Bi5Al2O12 [C2/m] by r2SCAN → conventional cell volume 500.5 Å³, number of formula units Z 2, volume per atom 13.17 Å³